Calculations on tantalum triselenide (space group P2_1/m, no. 11) with r²SCAN+SOC (remark: The undoped crystal's own electrons and holes change the coefficient by 10 μV/K or more up to 10²⁰ per cm³ at 300 K, up to 10²¹ at 600 K and up to 10²¹ at 900 K, and the second set's often at heavier doping and lower temperature too. Those values hang on the overlap, and on giving electrons and holes the same relaxation time. r2SCAN can close a real gap. HSE06 gives these bands no gap) yield a Seebeck coeff. (intrinsic, 3rd most conductive direction, 300 K) of 58 uV/K, a Seebeck coeff. (intrinsic, 3rd most conductive direction, 600 K) of 26 uV/K and a Seebeck coeff. (intrinsic, 3rd most conductive direction, 900 K) of 12 uV/K.